DFT results

Crystal; Space group; Functional; Result
tetragonal LiPa₅Se₈; I4̄; r2SCAN; "cell volume V (28 atoms) 665.8 Å³; volume per atom 23.78 Å³"
cubic MnPtSb; P4̄3m; PET-OMat-S (machine-learned potential); unit cell volume (Z = 4) 248.1 Å³
monoclinic CrNi₃Cu; C2/c; r2SCAN; "unit cell volume (Z = 4) 222.4 Å³; volume per atom 11.12 Å³"
monoclinic NbWSe₅; P2₁/m; r2SCAN+rVV10; "unit cell volume 308.2 Å³; number of formula units Z 2; volume per atom 22.01 Å³"
monoclinic Ni₅S₇O; Cm; r2SCAN; unit-cell volume (Z = 2) 387.4 Å³
hexagonal Ac₂Ni₂I; P6̄m2; r2SCAN+rVV10; "unit cell volume (Z = 1) 140.2 Å³; volume per atom 28.04 Å³"
MgZnO2; Cm; PBEsol; "volume of the conventional unit cell 284.7 Å³; number of atoms in the cell 24; volume per atom 11.86 Å³"
La4Pt2Ga5; P2/m; r2SCAN; unit-cell volume (Z = 1) 266.6 Å³
rocksalt strontium telluride; Fm3̄m; MACE-MPA-0 (machine-learned potential); unit cell volume (8 atoms) 302.9 Å³
orthorhombic Ag₃Cu; Pmm2; LDA; "volume of the unit cell 59.71 Å³; number of formula units Z 1; volume per atom 14.93 Å³"
rhombohedral Dy₂Fe₁₄Al₃; R3̄m; r2SCAN; "unit cell volume (hexagonal axes, 57 atoms) 803.1 Å³; volume per atom 14.09 Å³"
monoclinic BaGa₂As₂; P2₁/c; r2SCAN+rVV10; "cell volume V (Z = 4) 509.4 Å³; volume per atom 25.47 Å³"
Hf3Nb2O10; I4/mmm; r2SCAN; "unit-cell volume 314.5 Å³; number of formula units Z 2"
trigonal thallium hexafluorogermanate; P3̄m1; HSE06; "unit cell volume (Z = 1) 154.2 Å³; volume per atom 17.13 Å³"
MgSc2Sn; P4/mmm; LDA; "volume of the conventional unit cell 82.73 Å³; number of atoms in the cell 4"
orthorhombic RbMgCuSe₂; Cmme; r2SCAN; "cell volume V 544.0 Å³; number of formula units Z 4"
InGa3As2Sb2; P3m1; PW91; "cell volume V 227.1 Å³; number of formula units Z 1"
BaPd2O3; Cmmm; PET-OMat-S (machine-learned potential); "unit-cell volume 201.6 Å³; number of formula units Z 2"
CoAlGe; P4/nmm; r2SCAN; "volume of the unit cell 87.34 Å³; number of formula units Z 2"
orthorhombic LiZn₂F₅; Cmcm; r2SCAN; "unit-cell volume 387.5 Å³; number of formula units Z 4; volume per atom 12.11 Å³"
tetragonal Ba₆Fe₈S₁₅; I4/m; r2SCAN; unit cell volume (Z = 2) 1354 Å³
rhombohedral Ru₄Ge₃Si; R3; SevenNet-0+D3(BJ) (machine-learned potential); "cell volume (hexagonal axes) 328.1 Å³; number of atoms in the cell 24"
rhombohedral NaLi₂AlF₆; R3̄; r2SCAN; unit-cell volume (hexagonal axes, Z = 3) 310.8 Å³
cubic La₂MnFeO₆; Fm3̄m; PBE; "cell volume 471.0 Å³; number of formula units Z 4; volume per atom 11.77 Å³"